r2SCAN+rVV10 run on N4I in Pna2_1, No. 33 finished: formation energy = -0.01 eV per atom
r2SCAN meta-GGA run on Rh2MnSe4 in Fd-3m, No. 227 finished: bulk over shear modulus = 2.64, longitudinal sound speed = 4.46 km/s, transverse sound speed = 2.24 km/s, mean sound speed = 2.51 km/s, Debye temperature = 272 K, minimum lattice thermal conductivity = 0.66 W/(m K)
r2SCAN+rVV10 run on HfGeTe4 in Cmc2_1, No. 36 finished: rms displacement along one axis at 298 K (Hf) = 0.090 Å, rms displacement along one axis at 298 K (Ge) = 0.102 Å, rms displacement along one axis at 298 K (Te) = 0.105 Å
r2SCAN meta-GGA run on V4GdEu3O16 in C222, No. 21 finished: mean electron effective mass = 32.00 electron masses
r2SCAN meta-GGA run on Be2Ge2As3P in C2, No. 5 (remark: without LO-TO splitting) finished: highest zone-center phonon frequency = 569 cm⁻¹
r2SCAN meta-GGA run on In2CuNiLa in P4/nmm, No. 129 finished: volume = 21.0 Å³ per atom
r2SCAN+SOC run on GaPdRuZr in I-4m2, No. 119, neutral Ru on the Zr site (Ru_Zr), 32 atoms per supercell finished: density of states within about 0.4 eV of the Fermi level = 0.437 states/eV per atom
r2SCAN meta-GGA run on ZnTb2BaO5 in Pnma, No. 62, at T = 300 K finished: median free path (heat carriers) = 45 nm, median speed (heat carriers) = 2.6 km/s, median lifetime (heat carriers) = 15 ps
r2SCAN+rVV10 with HSE06 band edges run on barium bromide (001) (Pnma)/tungsten diselenide (0001) (P6_3/mmc) heterostructure finished: valence offset (film less substrate) = -1.32 eV, conduction offset (film less substrate) = 2.46 eV
r2SCAN+D3(BJ) run on Bi2Sr3Se6 in R-3m, No. 166, uniaxial ε_[1-100] = +2.4%, ε⊥ = 0 finished: mean electron effective mass = 0.30 electron masses
DFT (PBEsol) run on Pd3Au2AgIn2 in R3m finished: formation energy = -0.33 eV per atom
r2SCAN meta-GGA run on Mn2La2O3Se2 in I4/mmm, No. 139 finished: elastic constant (C11) = 176 GPa, elastic constant (C12) = 74.7 GPa, elastic constant (C13) = 51.7 GPa, elastic constant (C33) = 90.9 GPa, elastic constant (C44) = 39.6 GPa, elastic constant (C66) = 64.7 GPa
r2SCAN meta-GGA run on Al7Sr8 in P2_13, No. 198 finished: nearest neighbours (Al–Al) = 2.67 Å, nearest neighbours (Sr–Al) = 3.34 Å
HSE06 hybrid DFT run on Sn3Pd2RhY3 in P-62m, No. 189 finished: calculated band gap = 0.00 eV
HSE06 + spin-orbit coupling run on InPSeS3 in P1, No. 1, holes finished: Seebeck coefficient at 900 K (doping 1e+18 per cm³) = 700 μV/K, Seebeck coefficient at 900 K (doping 1e+19 per cm³) = 503 μV/K, Seebeck coefficient at 900 K (doping 1e+20 per cm³) = 313 μV/K, Seebeck coefficient at 900 K (doping 1e+21 per cm³) = 160 μV/K
r2SCAN meta-GGA run on NiMn3 in P6_3/mmc, No. 194 finished: reflectance (450 nm) = 57 %, reflectance (550 nm) = 54 %, reflectance (633 nm) = 56 %, reflectance (650 nm) = 56 %
r2SCAN meta-GGA run on SnPd2Mg2 in Immm, No. 71 finished: field gradient Vzz (Mg) = 0.88 ×10²¹ V/m², field gradient's asymmetry (Mg) = 0.95, quadrupole coupling size (Mg) = 4.22 MHz, highest NQR line (Mg) = 1.12 MHz, field gradient Vzz (Pd) = -7.89 ×10²¹ V/m², field gradient's asymmetry (Pd) = 0.98
r2SCAN meta-GGA run on AlLa3Ge in C2/m, No. 12 finished: net magnetic moment = 0.20 μB per atom
r2SCAN meta-GGA run on Cd4SrLi in P6/mmm, No. 191 finished: volume = 25.6 Å³ per atom
r2SCAN+U run on NiPtB2O6 in R-3, No. 148 finished: energy above hull = 0.0 meV/atom, density = 6.79 g/cm³, formation energy with spin-orbit coupling = -1.831 eV/atom
r2SCAN+rVV10 run on La2InBi in Cmcm finished: electrons per atom (filled shells, La 5d) = 1.9, electrons per atom (filled shells, La 4f) = 0.1, band centre from the Fermi level (filled shells, La 4f) = -1.25 eV, electrons per atom (filled shells, In 5s) = 1.2, band centre from the Fermi level (filled shells, In 5s) = -5.14 eV, electrons per atom (filled shells, In 5p) = 2.3
r2SCAN meta-GGA run on Au2Pd5O8 in Immm, No. 71 finished: net magnetic moment = 0.00 μB per atom
optPBE-vdW run on wurtzite-derived Zn2PN3, Se on the P site (Se_P), 1 out of 6 (remark: doubtful: it includes the strain energy of another functional's geometry) finished: substitution energy = 5.76 eV
HSE06 + spin-orbit coupling run on Ge3PO4F3 in P1, No. 1, holes finished: Seebeck coefficient at 300 K (doping 1e+18 per cm³) = 601 μV/K, Seebeck coefficient at 300 K (doping 1e+19 per cm³) = 404 μV/K, Seebeck coefficient at 300 K (doping 1e+20 per cm³) = 217 μV/K, Seebeck coefficient at 300 K (doping 1e+21 per cm³) = 99 μV/K